DFT results

1. Hg$_{3}$CoTi$_{4}$ (P4/mmm): HSE12 net magnetic moment 0.67 μB/atom
2. NiAg$_{2}$F$_{4}$ (Pbam): r2SCAN+U net magnetic moment 0.00 μB/atom
3. Fe$_{2}$AcTlO$_{6}$ (Imm2): r2SCAN+U net magnetic moment 0.00 μB/atom
4. CsLuCdTe3 (Cmcm): r2SCAN+rVV10 net magnetic moment 0.00 μB/atom
5. Co$_{2}$TaB$_{2}$ (Cmc2$_{1}$): r2SCAN net magnetic moment 0.00 μB/atom
6. Ni$_{4}$Co$_{3}$Cr (I4/mmm): r2SCAN net magnetic moment 1.18 μB/atom
7. hexagonal gadolinium oxysulphide (P$\bar{3}$m1): r2SCAN net magnetic moment 0.00 μB/atom
8. PdCoBi$_{2}$O$_{6}$ (P2$_{1}$/c): r2SCAN+U net magnetic moment 0.00 μB/atom
9. tetragonal V$_{2}$ZnO$_{4}$, (100) in-plane biaxial strain of +2%: r2SCAN net magnetic moment 0.00 μB/atom
10. Ru$_{2}$OCl$_{6}$ (C2/m): HSE06+D3 net magnetic moment 0.00 μB/atom
11. MnMgF$_{5}$ (C2/c): r2SCAN+U net magnetic moment 0.00 μB/atom
12. hexagonal Laves phase Co$_{2}$Mg: r2SCAN net magnetic moment 1.07 μB/atom
13. Al$_{3}$CoSc$_{2}$ (P6$_{3}$/mmc): r2SCAN net magnetic moment 0.04 μB/atom
14. C$_{16}$H$_{26}$Cl$_{2}$CoN$_{2}$O$_{2}$ (P$\bar{1}$): r2SCAN+rVV10 net magnetic moment 0.06 μB/atom
15. SmKO$_{2}$ (R$\bar{3}$m): MS-PBEl net magnetic moment 1.25 μB/atom
16. YZrSb (I4/mmm): r2SCAN+rVV10 net magnetic moment 0.11 μB/atom
17. CsTi6InSnBi4 (R3m): r2SCAN+rVV10 net magnetic moment 0.02 μB/atom
18. Ni$_{6}$MnFe$_{5}$ (Immm): TM net magnetic moment 1.62 μB/atom
19. Cr3WSb8 (P422): LDA net magnetic moment 0.62 μB/atom
20. Tm3Cu4Ge4 (Immm): r2SCAN (remark: 4f moments left out) net magnetic moment 0.00 μB/atom
21. CuNb$_{2}$O$_{6}$ (copper(II) niobate) (I4$_{1}$/amd): r2SCAN net magnetic moment 0.00 μB/atom
22. Tl$_{2}$Eu$_{3}$ (C2/c): r2SCAN+rVV10 net magnetic moment 0.00 μB/atom
23. K2BaBi3O9 (P-3m1): r2SCAN+rVV10 net magnetic moment 0.00 μB/atom
24. Al$_{2}$IrSr$_{2}$ (R$\bar{3}$m): r2SCAN net magnetic moment 0.10 μB/atom